Simulation summary

Calculations on zirconium(IV) sulfide [P2₁/c, No. 14] with LDA yield a harmonic mean of the directional hole effective masses of 0.425 m₀. With PBEsol, we obtain for Mo₂AsP [P6̄m2, No. 187] a minimum optical phonon frequency ω_min at the Γ point (imaginary modes negative) of 193.7 1/cm, an e-ph resistivity at 300 K (I ∥ ab) of 14.55 uOhm cm, a phonon contribution to the c-axis resistivity at 300 K of 9.682 uOhm cm, an electron-phonon coupling constant λ of 0.274 and an electron MFP at 300 K of 9.244 nm. Calculations on RaLiF₃ [P6₃/mmc, No. 194] with HSE06 yield an ε(0) of 16.5. Calculations on GaFe₂O₄ [Imma, No. 74] with r2SCAN+U yield a max. atomic moment of 3.99 Bohr magnetons, a Js of 0.00 T and an energy by which FM order is favored over the best competing order of -5 meV per magnetic atom. Experiment gives GaFe2O4 (spinel, Fd-3m) a saturation moment per atom of 0.667 μB (slowly cooled).